Formula  Symmetry  System  Functional  Result
Ti<sub>2</sub>V<sub>4</sub>Al<sub>3</sub>C<sub>3</sub> (titanium vanadium aluminum carbide)  C2/c  -  r2SCAN  average QTAIM charge of Ti 1.42 e; average QTAIM charge of V 1.05 e; average QTAIM charge of Al -0.50 e; average QTAIM charge of C -1.85 e
Hf<sub>2</sub>ZnN (hafnium zinc nitride)  P6<sub>3</sub>/mmc  -  r2SCAN  bulk modulus 154 GPa
Mo3Al4Ge2  C2  -  r2SCAN  interband contribution to ε<sub>2</sub> at 3 eV 17; interband contribution to ε<sub>2</sub> at 5 eV 18
BaCa<sub>5</sub>Au<sub>6</sub> intermetallic  P2/m  -  r2SCAN  R(450 nm) 32 %; R(550 nm) 34 %; R(633 nm) 57 %; R(650 nm) 61 %
LiIrGa2  Fm-3m  -  r2SCAN  total magnetic moment per atom 0.00 μ_B/atom
CaCuAs<sub>2</sub>O<sub>7</sub>  P2<sub>1</sub>/c  -  r2SCAN  elastic constant C<sub>44</sub> 38.8 GPa; elastic constant C<sub>55</sub> 45.2 GPa; elastic constant C<sub>66</sub> 48.5 GPa; elastic constant C<sub>15</sub> -19.7 GPa; elastic constant C<sub>25</sub> -10.8 GPa; elastic constant C<sub>35</sub> 10.9 GPa
C<sub>6</sub>H<sub>18</sub>Si<sub>2</sub>Te  C2/c  -  HSE06+D3  unit-cell edge length a 9.461 Å; cell length b 11.04 Å; lattice constant c 11.60 Å; ρ 1.548 g/cc; average nearest-neighbor distance 1.202 Å; ∠(a, c) of the conventional cell 104.0 deg
InGa2Al3As4Sb2  Cm  -1.5% uniaxial strain along [100]  HSE06  calculated E<sub>g</sub> (direct) 0.868 eV